We ran PET-OMat-S (machine-learned potential) on Ag2Pb [Fm-3m, no. 225] and found that its unit cell volume (12 atoms) is 306.4 Å³.
When Y5Pd4Ga [P4/mmm, no. 123] is calculated with PBEsol, the unit cell volume is 210.1 Å³ and the number of formula units Z is 1.
We ran SevenNet-0 (machine-learned potential) on In2Al4AsPSb4 [P3m1, no. 156] and found that its unit cell volume is 349.3 Å³, its number of atoms in the cell is 12 and its volume per atom is 29.11 Å³.
We ran EAM (force field) on Ti8Ni2CuAg [I4/mmm, no. 139] and found that its unit cell volume (Z = 2) is 388.3 Å³ and its volume per atom is 16.18 Å³.
When matlockite-type yttrium oxide chloride is calculated with SevenNet-l3i5 (machine-learned potential), the unit cell volume is 103.8 Å³ and the number of atoms in the cell is 6.
When KLuCo2F8 [I422, no. 97] is calculated with PBE+U, the unit cell volume is 340.3 Å³, the number of formula units Z is 2 and the volume per atom is 14.18 Å³.
We ran PBEsol on Al3P2As [I-4m2] and found that its unit cell volume is 255.0 Å³, its number of formula units Z is 2 and its volume per atom is 21.25 Å³.
When B6NSb5 [P3m1, no. 156] is calculated with LDA, the unit cell volume is 191.0 Å³, the number of formula units Z is 1 and the volume per atom is 15.92 Å³.
When Ta5VN3 [Cm, no. 8] is calculated with MACE-MPA-0 (machine-learned potential), the unit cell volume is 236.3 Å³ and the number of formula units Z is 2.
We ran PBEsol on Ir3Fe2Ni2 [Cmcm] and found that its unit cell volume is 342.7 Å³ and its number of formula units Z is 4.
When MoNi [Pmma, no. 51] is calculated with HSE06, the unit cell volume is 50.89 Å³ and the number of atoms in the cell is 4.
We ran r²SCAN on Ca2YTaO6 [P21/c, no. 14] and found that its unit cell volume (20 atoms) is 261.4 Å³.
We ran HSE06 on Sc2SiTe [R-3m, no. 166] and found that its unit cell volume (hexagonal axes, 12 atoms) is 275.9 Å³.
We ran PET-OMat-S (machine-learned potential) on V4Co5Bi5 [I-4, no. 82] and found that its unit cell volume is 518.6 Å³ and its number of atoms in the cell is 28.
We ran r2SCAN+U on Mn2O(PO4) [C2/c, no. 15] and found that its unit cell volume is 369.6 Å³ and its number of formula units Z is 4.
We ran r²SCAN on Ag2SeO4 [Fddd] and found that its unit cell volume is 825.4 Å³ and its number of formula units Z is 8.
We ran r²SCAN on K2Pt(NO2)3Cl3 [P21/m] and found that its unit cell volume (Z = 2) is 537.3 Å³.
We ran PBEsol on Ca2Mg3ZnIn [P-1, no. 2] and found that its unit cell volume (Z = 2) is 351.6 Å³.
When Zr3TiAs4 [P3m1] is calculated with PBEsol, the unit cell volume is 152.6 Å³, the number of formula units Z is 1 and the volume per atom is 19.08 Å³.
When Hf4C2SbP [P-6m2, no. 187] is calculated with r2SCAN-L, the unit cell volume is 129.8 Å³ and the number of atoms in the cell is 8.
We ran r²SCAN on CdMn7O12 [Im-3, no. 204] and found that its unit cell volume is 398.0 Å³, its number of formula units Z is 2 and its volume per atom is 9.950 Å³.
When SrCaBr2 [R-3m, no. 166] is calculated with PBEsol, the unit cell volume (hexagonal axes) is 454.4 Å³ and the number of atoms in the cell is 12.
We ran PBE on MgWN2 [P63/mmc] and found that its unit cell volume is 78.96 Å³ and its number of formula units Z is 2.
When AlBNP [P3m1, no. 156] is calculated with r²SCAN, the unit cell volume is 45.90 Å³ and the number of atoms in the cell is 4.
When Ta2Zn2C [R-3m] is calculated with r²SCAN, the unit cell volume (hexagonal axes) is 218.1 Å³ and the number of atoms in the cell is 15.
When LaMgBi2 [I4/mmm, no. 139] is calculated with HISS, the unit cell volume is 483.2 Å³ and the number of atoms in the cell is 16.
We ran LDA on TiTaAl4 [Amm2] and found that its unit cell volume is 183.3 Å³ and its number of formula units Z is 2.
We ran PBEsol on MgLu2In [Fm-3m, no. 225] and found that its unit cell volume (16 atoms) is 381.3 Å³ and its volume per atom is 23.83 Å³.
When SrPd3B [Pm-3m, no. 221] is calculated with PBE, the unit cell volume (5 atoms) is 84.45 Å³.
We ran WC on LaYN2 [C2/m, no. 12] and found that its unit cell volume is 262.2 Å³ and its number of formula units Z is 4.
When CuGa4 [Im-3m, no. 229] is calculated with r²SCAN, the unit cell volume is 179.6 Å³, the number of atoms in the cell is 10 and the volume per atom is 17.96 Å³.
When Pb2Sn2O7 [Fd-3m, no. 227] is calculated with r2SCAN+rVV10, the unit cell volume is 1181 Å³ and the number of formula units Z is 8.